First-principles data

- PdCuAl2 (Fm-3m), (110) surface, 12.7 Å film: DFT-PBEsol surface energy 1.28 J/m²
- Ni (Fm-3m), (111) surface, 18.0 Å film: PET-OMat-S (machine-learned potential) surface energy 2.04 J/m² [observed: Ni (Fm-3m): mean surface energy = 1.94 J/m² (at melting point, in vacuum, zero creep)]
- (100) MgMnBi2S4Br2 surface (C2/m), film 12.5 angstroms in thickness: DFT-PBEsol (remark: not the ground state) surface energy 0.44 J/m²
- strontium tin oxide (SrSnO3) (Cmcm), (131) surface: DFT (r2SCAN) surface energy 1.14 J/m²
- (100) CaAuSb surface (F-43m): DFT (r2SCAN) surface energy 0.66 J/m²
- (0001) rosiaite-type calcium metaantimonate surface: DFT (r2SCAN) (remark: may be polar) surface energy 2.23 J/m²
- Cs3AsS4 (Pnma), (111) surface: r2SCAN+rVV10 surface energy 0.28 J/m²
- AgZn2GaSe4 (I-42m), (101) surface: DFT (r2SCAN) surface energy 0.45 J/m²
- (10-11) Ca3Mg6Ge2Si3 surface (P6_3/m): DFT (r2SCAN) surface energy 0.97 J/m²
- (010) Rb2Ag(SCN)3 surface (P2_1/c), Rb termination above N: DFT (r2SCAN) surface energy 0.18 J/m²
- (111) Heusler YAu2In surface (Fm-3m), a half-occupied layer of In termination above Au: DFT (r2SCAN) surface energy 1.07 J/m²
- YSb3Se6 (P21/m), (100) surface: r2SCAN+rVV10 surface energy 0.27 J/m²
- (110) In2SiPo surface (I-42d): r2SCAN+rVV10 surface energy 0.59 J/m²
- ScSi3 (Cmcm), (021) surface: DFT (r2SCAN) surface energy 1.20 J/m²
- (10-10) Mg2IrSn surface (P6_3/mmc): DFT (r2SCAN) surface energy 1.22 J/m²
- (001) Ni5O4(AsO4)2 surface (C2/m): DFT (r2SCAN) surface energy 1.07 J/m²
- Na2SbBr5 (P-1), (001) surface: r2SCAN+rVV10 surface energy 0.12 J/m²
- (110) LiSiF5 surface (C2/c): r2SCAN+rVV10 surface energy 0.30 J/m²
- (111) MoTc2Si surface (P4/mmm): DFT-PBEsol surface energy 2.44 J/m²
- (11-24) Ca2PtCuAs2 surface (P-6m2): DFT (r2SCAN) surface energy 0.92 J/m²
- W2IrB6 (Cmcm), (021) surface: DFT (r2SCAN) surface energy 3.00 J/m²
- (110) Ca4Ni3In16 surface (P4/mmm), NM calculation: DFT (r2SCAN) surface energy 0.72 J/m²
- (11-20) RuNi surface (P3m1), film 7.9 angstroms in thickness: DFT (r2SCAN) surface energy 2.91 J/m²
- (001) Nb2FeOsSb2 surface (P-4m2), NM calculation: DFT (r2SCAN) surface energy 2.35 J/m²
- (110) Hf2Pt3Pd surface (P4mm), film 4.8 angstroms in thickness: hybrid DFT (HSE06) (remark: doubtful: it includes the strain energy of another functional's geometry) surface energy 1.56 J/m²
- (001) InSb2Te surface (P4/mmm): DFT (LDA) surface energy 0.44 J/m²
- (10-1) ordered HgGeAs1.5P0.5 surface (C2): DFT (r2SCAN) surface energy 0.56 J/m²
- (20-1) MnNb2Te6 surface (C2/m), Te termination above 2 Te: r2SCAN+rVV10 surface energy 0.23 J/m²
- (001) Mg2GaSbN4 surface (I-4): DFT (r2SCAN) (remark: may be polar) surface energy 1.91 J/m²
- (110) WPt2Cu surface (P4/mmm), film 5.9 angstroms in thickness: DFT (LDA) (remark: doubtful: it includes the strain energy of another functional's geometry) surface energy 2.90 J/m²
- (211) L1₂-ordered Pt3Ag surface: r2SCAN+rVV10 surface energy 2.07 J/m²
- (100) WRh3 surface (Pmmn), film 8.6 angstroms in thickness: DFT (r2SCAN) surface energy 2.63 J/m²